Computed values

compound; symmetry; system; functional; remark; result
SeO2 (0 0 1) surface; No. 19; top layer O, then Se, from the bulk band edges; r2SCAN+rVV10; -; surface electron affinity 4.44 eV
BaMn3(PO4)3 (0 1 1) surface; No. 74; top layer half a layer of MnO4, then 2 Mn, from the bulk band edges; r2SCAN; -; surface electron affinity 5.43 eV
C10H8Br4CdN2 (1 1 -2) surface; No. 14; top layer Br (out of HBr2), then Cd, HBr2 and N, from the bulk band edges; HSE06; -; surface electron affinity 2.96 eV
Cs2VF4 (1 0 0) surface; No. 139; 10.6 Å thin film; PBEsol; not the ground state; surface electron affinity 0.49 eV
RuIn3 (0 0 1) surface; No. 136; top layer half a layer of In, then RuIn, from the bulk band edges; HSE06; -; surface electron affinity 3.89 eV
HfTi2Ni4Sb4 (1 1 0) surface; No. 121; top layer Ni, then Ti2Sb2, from the bulk band edges; HSE06; -; surface electron affinity 3.78 eV
ErAsTe (1 0 2) surface; No. 62; top layer As, then Te, Te, As and Er, from the bulk band edges; r2SCAN; 4f levels left out; surface electron affinity 4.74 eV
Na2O2 (10-11) surface; No. 189; top layer half a layer of Na, then Na and O, from the bulk band edges; HSE06; -; surface electron affinity -0.20 eV
Zn(BF4)2 (1 1 0) surface; No. 15; top layer F, then B, from the bulk band edges; HSE06; -; surface electron affinity 3.18 eV
K2NaGaAs2; -; (010) thin film, thickness ≈ 7 Å, Rb substituted for the outermost K; HISS; -; electron affinity 0.93 eV
Nb2Rh2GaSb (0 0 1) surface; No. 122; top layer half a layer of Rh, then Nb2GaSb, from the bulk band edges; r2SCAN; -; surface electron affinity 3.86 eV
Rb2ZnI4 (0 1 0) surface; No. 11; top layer I, then Rb2ZnI2, from the bulk band edges; r2SCAN+rVV10; -; surface electron affinity 2.65 eV
TcP3 (0 1 1) surface; No. 62; top layer P, then TcP2, from the bulk band edges; r2SCAN; -; surface electron affinity 4.38 eV
As2O3; P21; (10-5) surface, ending in O over AsO2, from the bulk band edges; HSE06; -; surface electron affinity 2.71 eV
CuSnIrS4; Imma; (100) surface, ending in S over CuIrS2, from the bulk band edges; r2SCAN; -; surface electron affinity 5.15 eV
beta-SrCN2; R-3m; (11-20) surface, 5.9 Å film; r2SCAN; -; surface electron affinity 1.20 eV
La3Ti2N6; -; (101) film, about 8 Å thick (on the ordered crystal's own axes), with Cr for the outermost Ti; r2SCAN; -; electron affinity 3.58 eV
Mg2Cd2ZnS5; Cm; (010) surface, 4.0 Å film; PBEsol; -; surface electron affinity 3.54 eV
HfTi2Pt4Sb4 (0 0 1) surface; No. 121; top layer half a layer of Pt, then HfSb2, from the bulk band edges; HSE06; -; surface electron affinity 3.59 eV
Cs2Al2Si3O10; Fdd2; (010) surface, ending in AlO over O, from the bulk band edges; HSE06; -; surface electron affinity 1.45 eV
luzonite-type InGa3P4 (1 1 0) surface; -; top layer InGaP2, then P, from the bulk band edges; HSE06; -; surface electron affinity 3.53 eV
SrGeO3 (0 1 1) surface; No. 2; top layer Sr (out of SrO2), then O, 2 O (out of GeO3), O, SrGe, GeO (out of GeO3), O, Sr, 2 O (out of SrO2) and Ge2O2, from the bulk band edges; HSE06; -; surface electron affinity 0.91 eV
Sn2P2Se6 (0 1 0) surface; No. 14; top layer Se, then half a layer of Se and Sn, from the bulk band edges; HSE06; -; surface electron affinity 4.07 eV
Tl2Zr3OF12 (01-12) surface; No. 166; top layer 2 F, then Zr, F, TlF2 and 3 F, from the bulk band edges; HSE06; -; surface electron affinity 3.03 eV